Calculated properties

ScCdNi$_4$ (space group No. 216) by MACE-MPA-0 (machine-learned potential) (remark: without LO-TO splitting) → top zone-centre optical mode 278 cm-1
Na2ZnGe2S6 (space group Cc) by r2SCAN meta-GGA → m$_e$*[010] 0.45 m_e, effective electron mass at 8° to the a direction 0.74 m_e, electron effective mass along a direction 8° from the reciprocal axis c* 2.3 m_e
C$_{23}$H$_6$F$_{10}$O$_2$S$_2$ (space group No. 2), under 2 GPa pressure by HISS (remark: doubtful) → average electron effective mass 4.13 m_e
La2Be2GeAs (space group P63mc) by r2SCAN meta-GGA → heat of formation -0.85 eV atom⁻¹
BaAl$_2$Cl$_8$ (space group No. 13) by r2SCAN+rVV10 → gravimetric heat capacity at constant volume (298 K) 0.519 kJ/(kg K)
A15 Mo$_3$Ir by HSEsol → lowest zone-centre optic mode frequency (negative when imaginary) 83.02 cm-1
Li$_2$MgY$_3$S$_6$ (space group No. 12) by r2SCAN meta-GGA → a-axis lattice constant 6.665 Å, b-axis length 11.55 Å, unit-cell parameter c 6.586 Å, D$_{calc}$ 3.460 g/cm³, mean NN distance 2.674 Å, angle β between the conventional lattice vectors a and c 109.6 deg
Tl$_3$CeSc$_2$S$_6$ (space group No. 12) by r2SCAN+rVV10 → fully spin-polarised energy range at the top of the valence band 0.85 eV, conduction band edge splitting ΔE$_c$ between spin channels 0.03 eV
K$_2$CoNpO$_6$ (space group No. 139) by r2SCAN+U → magnitude of C$_Q$(Co) 42.9 MHz, highest zero-field quadrupole resonance frequency of the Co nuclei 9.12 MHz
Sr$_2$Rh$_2$Si (space group No. 15) by r2SCAN meta-GGA → G 23.5 GPa, modulus of elasticity in tension 62.4 GPa, Poisson coefficient 0.33, D$_{calc}$ 6.00 g/cm³, bulk modulus −V(∂P/∂V) 57.6 GPa, universal anisotropy index A^U 0.75
CsHgBr$_3$ (space group No. 152), free carriers (electrons) by r2SCAN with spin–orbit coupling → 600 K Seebeck coefficient when doped to 1e+18 carriers per cubic centimeter -498 μV/K, 600 K Seebeck coefficient when doped to 1e+19 carriers per cubic centimeter -302 μV/K, 600 K Seebeck coefficient when doped to 1e+20 carriers per cubic centimeter -129 μV/K
CsTlRu$_2$O$_8$ (space group No. 12) by HSE06 hybrid DFT → theoretical direct gap E$_g$^dir 0.79 eV